Simulation summary

We ran r2SCAN with spin–orbit coupling on Nb<sub>2</sub>HgRa<sub>3</sub>O<sub>9</sub> (#164) and found that its electronic band gap at the r2SCAN+SOC level is 3.21 eV.

When HfCu<sub>2</sub>S<sub>3</sub> (#11) is calculated with r2SCAN with spin–orbit coupling, the electronic band gap at the r2SCAN+SOC level is 0.71 eV.

When SrTa2V2O11 (Cm) is calculated with r2SCAN with spin–orbit coupling, the electronic band gap at the r2SCAN+SOC level is 3.10 eV.

We ran r2SCAN with spin–orbit coupling on Li<sub>3</sub>ZnCO<sub>7</sub>P (#4) and found that its electronic band gap at the r2SCAN+SOC level is 5.22 eV.

We ran r2SCAN with spin–orbit coupling on In<sub>2</sub>LaRbCl<sub>6</sub> (#146) and found that its electronic band gap at the r2SCAN+SOC level is 3.47 eV.

We ran r2SCAN with spin–orbit coupling on Ca2PaScP4 (P2/m) and found that its electronic band gap at the r2SCAN+SOC level is 0.56 eV.

We ran r2SCAN with spin–orbit coupling on KSbF<sub>4</sub> (#59) and found that its electronic band gap at the r2SCAN+SOC level is 4.84 eV.

We ran r2SCAN with spin–orbit coupling on KGaSn2F8 (P-1) and found that its electronic band gap at the r2SCAN+SOC level is 4.07 eV.

We ran r2SCAN with spin–orbit coupling on pyrite-type SiN<sub>2</sub> and found that its electronic band gap at the r2SCAN+SOC level is 5.75 eV.

We ran r2SCAN with spin–orbit coupling on Hg<sub>3</sub>SeO<sub>10</sub>Te<sub>2</sub> (#4) and found that its electronic band gap at the r2SCAN+SOC level is 2.60 eV.

When C<sub>16</sub>H<sub>17</sub>NO<sub>5</sub>S (#2) is calculated with r2SCAN with spin–orbit coupling, the electronic band gap at the r2SCAN+SOC level is 2.23 eV.

We ran r2SCAN with spin–orbit coupling on W2MoSe2S4 (P-6m2) and found that its electronic band gap at the r2SCAN+SOC level is 1.07 eV.